Within r2SCAN meta-GGA, Th2Rh2In (P4/mbm, tetragonal) is found to have a conventional cell volume of 228.3 Å³ and a number of formula units Z of 2.
Within HSE06 hybrid DFT, BeAg2SnS4 (I-42m, tetragonal) is found to have a conventional cell volume of 339.6 Å³ and a number of formula units Z of 2.
Within r2SCAN+rVV10, C16H14N4O4 (P-1, triclinic) is found to have a conventional cell volume (76 atoms) of 686.3 Å³.
hexagonal HfB2 was studied in DFT-LDA, where its conventional cell volume equals 28.66 Å³ and its number of formula units Z equals 1.
Within r2SCAN meta-GGA, Ga5AlN2Sb4 (P3m1, trigonal) is found to have a conventional cell volume of 274.9 Å³ and a number of atoms in the cell of 12.
In2AlP2Sb (Imm2, orthorhombic) was studied in MACE-MPA-0 (machine-learned potential), where its conventional cell volume equals 328.1 Å³, its number of formula units Z equals 2 and its volume per atom equals 27.34 Å³.
Pd2AgZn (P4/mmm, tetragonal) was studied in r2SCAN meta-GGA, where its conventional cell volume (Z = 1) equals 59.96 Å³.
Within PET-OMat-S (machine-learned potential), FeCo8S8 (Fm-3m, cubic) is found to have a conventional cell volume (Z = 4) of 944.4 Å³.
2H-WSe2 was studied in PET-OMAD-S+D3(BJ) (machine-learned potential), where its conventional cell volume (6 atoms) equals 113.0 Å³ and its volume per atom equals 18.83 Å³.
Within r2SCAN meta-GGA, C49 TiSi2 (Cmcm) is found to have a conventional cell volume of 169.9 Å³, a number of formula units Z of 4 and a volume per atom of 14.16 Å³.
CdI2-type CaI2 was studied in PET-MAD-S 1.6+D3(BJ) (machine-learned potential), where its conventional cell volume equals 120.3 Å³, its number of atoms in the cell equals 3 and its volume per atom equals 40.11 Å³.
Ca2GeSiN4 (I-4, tetragonal) was studied in optPBE-vdW, where its conventional cell volume equals 206.0 Å³, its number of formula units Z equals 2 and its volume per atom equals 12.88 Å³.
Within PET-OMAD-S (machine-learned potential), KAu3Sn3 (Pmmn, orthorhombic) is found to have a conventional cell volume of 330.8 Å³, a number of formula units Z of 2 and a volume per atom of 23.63 Å³.
Within r2SCAN+D3(BJ), CaYPd2Sn2 (P-3m1) is found to have a conventional cell volume of 132.9 Å³ and a number of formula units Z of 1.
K3TeF (Pm-3m, cubic) was studied in r2SCAN meta-GGA, where its conventional cell volume (Z = 1) equals 145.2 Å³.
Within r2SCAN meta-GGA, Ba2Ag (I4/mmm) is found to have a conventional cell volume (Z = 2) of 262.4 Å³ and a volume per atom of 43.73 Å³.